{"compound": "tetragonal Nd2MoO6", "space_group": "I41/acd, #142", "system": "at T = 300 K", "method": "r²SCAN", "force from third-order IFCs as % of that from second-order IFCs at classical thermal displacements": 14, "four-phonon share of heat-carrying phonon scattering in per cent": 6, "percentage contribution of tunneling to thermal conductivity": 18}